DFT results

MS-PBEl run on rhombohedral IrLa in R-3m, no. 166, in the unit cell of LaCo finished: density of states within about 0.2 eV of the Fermi level = 0.757 states/eV per atom, mean Fermi velocity = 3.584 10⁵ m/s
r2SCAN, against HSE06's band edges run on Mg2C3 in Pnnm, interstitial N finished: defect's acceptor level, above the valence-band top = 1.64 eV, defect's deepest level, from the nearer band edge = 0.78 eV
DFT-r2SCAN run on Ni8Ir18Au in Immm finished: density = 19.09 g/cm³, energy above competing phases = 64 meV/atom, cohesive energy = 6.20 eV/atom, states at Fermi level = 1.06 per eV per atom
PET-MAD-S 1.6 (machine-learned potential) run on monoclinic Al3BNP3 in Cm, no. 8, +2% (010) biaxial strain finished: volume = 16.0 Å³/atom
PET-MAD-S 1.6 (machine-learned potential) run on Pd9In2Sb in P4/mmm, neutral Pd vacancy (site 4 of 4), 24-atom cell, from the pure elements finished: formation energy = 1.13 eV
DFT-r2SCAN run on trigonal Nb4Sr5O15 in P-3c1, no. 165 finished: rms displacement at 298 K (Sr, c) = 0.093 Å, rms displacement at 298 K (Sr, perpendicular to c) = 0.086 Å, rms displacement at 298 K (Nb, c) = 0.059 Å, rms displacement at 298 K (Nb, perpendicular to c) = 0.061 Å, rms displacement at 298 K (O, c) = 0.100 Å, rms displacement at 298 K (O, perpendicular to c) = 0.094 Å
DFT-r2SCAN run on orthorhombic ZrZnMgO4 (1 1 0) in Imma, no. 74, top layer a half-occupied layer of Zn, then MgZrO4, from the bulk band edges finished: surface ionization energy = 5.95 eV
DFT-r2SCAN run on monoclinic SrAg2Rb2Cl6 in C2/m, no. 12 finished: r2SCAN gap without the coupling = 3.47 eV
DFT-r2SCAN run on trigonal Bi2SnPbK2 in P3m1, no. 156 finished: formation energy = -0.36 eV/atom
SevenNet-l3i5 (machine-learned potential) run on monoclinic Au11Mn3 in C2/m, no. 12 (remark: without LO-TO splitting) finished: highest zone-center phonon frequency = 148 cm-1
r2SCAN+rVV10 shifted to the HSE06 gap run on cubic HfB4H16 in P-43m, no. 215 finished: onset of direct absorption at 10 per μm = 7.25 eV, direct absorption at 589 nm = 0.00 per μm, efficiency of an ideal solar cell 0.5 μm thick by direct absorption = 0.0 %
DFT (LDA) run on HgPtCl6 in C2/m, sheet, 1 layer finished: computed band gap = 1.11 eV
r2SCAN with HSE06 band edges run on tetragonal TiSrN2 in P4/nmm, no. 129, Eu at the Sr position finished: unpaired electrons (charge +1) = 6, unpaired electrons (charge 0) = 7
DFT-r2SCAN run on YAuGe in P63mc finished: shear modulus = 49.1 GPa, Young's modulus = 127 GPa, Poisson ratio = 0.29, density = 9.48 g/cm³, hydrostatic bulk modulus = 95.7 GPa, universal anisotropy index = 0.35
r2SCAN+U run on monoclinic URb2Cl5F in Cm, no. 8 finished: net magnetic moment = 0.22 μB/atom
r2SCAN + spin-orbit coupling run on tetragonal Ag6SiO8Se in I41/amd, no. 141, valence-band holes (remark: The undoped crystal's own electrons and holes change the coefficient by 10 μV/K or more up to 10²⁰ per cm³ at 300 K, up to 10²⁰ at 600 K and up to 10²¹ at 900 K, and the second set's often at heavier doping and lower temperature too. Those values, of which some even have their sign reversed, hang on the gap, and on giving electrons and holes the same relaxation time. r2SCAN can close a real gap. HSE06 gives these bands a gap of 0.81 eV) finished: Seebeck coefficient at 300 K (doping 1e+18 per cm³) = -44 μV/K, Seebeck coefficient at 300 K (doping 1e+20 per cm³) = 129 μV/K
DFT-r2SCAN run on cubic CoMnVSi in F-43m, no. 216 finished: bulk modulus = 227 GPa
r2SCAN with HSE06 band edges run on Y3ScO6 in R-3, interstitial O finished: transition level above valence band (+1/0) = 0.90 eV, transition level below conduction band (+1/0) = 5.32 eV, transition level above valence band (0/-2) = 2.43 eV, transition level below conduction band (0/-2) = 3.78 eV
DFT-r2SCAN run on hexagonal Ni4SiAs3 in P-6m2, no. 187 finished: density = 7.414 g/cm³, mean distance to the nearest neighbour = 2.395 Å, lattice constant a = 3.565 Å, lattice constant c = 9.924 Å, mean distance from the Si site to its 6 nearest neighbours = 2.379 Å
r2SCAN+U run on Y3VO6 in Cmc21 finished: formation energy = -3.55 eV/atom
DFT-r2SCAN run on cubic YLiCs2F6 in Fm-3m, no. 225 finished: distance to the next valence band = 0.00 eV
DFT-PBEsol run on guanajuatite (bismuth triselenide), +1.5% (001) biaxial strain finished: energy relative to the unstrained cell = 2.111 meV/atom, mean in-plane stress, positive in tension = 0.829 GPa
DFT-r2SCAN run on monoclinic Ca3Si2As4 in P21/c, no. 14 finished: distance to the next valence band = 0.13 eV
DFT-PBEsol run on SrNiCu2 in R3m finished: lowest optical phonon at the zone centre (negative if imaginary) = 65.37 cm⁻¹, resistivity from phonons at 300 K (in the basal plane) = 4.742 μΩ cm, resistivity from phonons at 300 K (along c) = 15.64 μΩ cm, electron-phonon coupling constant λ = 0.135, electrons' mean free path at 300 K = 21.94 nm
r2SCAN+rVV10 run on Zn3PI2Br in Pm finished: formation energy = -0.60 eV/atom
r2SCAN shifted to the HSE06 gap run on PbGdCuS3 in Cmcm finished: refractive index at 589 nm (along a) = 3.24, refractive index at 589 nm (along b) = 3.06, refractive index at 589 nm (along c) = 3.04
DFT-r2SCAN run on Nb5W4Fe in P4/mmm finished: states at Fermi level with spin-orbit coupling = 0.58 per eV per atom, cohesive energy with spin-orbit coupling = 6.68 eV/atom
r2SCAN+rVV10 run on triclinic C34H22F4 in P-1, no. 2 finished: energy above hull = 216 meV/atom, cohesive energy = 5.39 eV/atom, density = 1.43 g/cm³
DFT-r2SCAN run on orthorhombic AlNi9Y2 in Cmmm, no. 65 finished: states at the Fermi level = 0.70 per eV per atom
r2SCAN+rVV10 run on Sr3Ge2P4 in P21/c finished: formation energy = -0.96 eV/atom
r2SCAN+SOC run on tetragonal SrBa3 in I4/mmm, no. 139 finished: density of states within about 0.2 eV of the Fermi level = 1.635 states/eV per atom, mean Fermi velocity = 2.073 10⁵ m/s
r2SCAN+U run on Mg2Co3O8 in P-1 finished: shear modulus = 67.2 GPa, Young's modulus = 178 GPa, Poisson ratio = 0.32, density = 4.66 g/cm³, hydrostatic bulk modulus = 168 GPa, universal anisotropy index = 1.9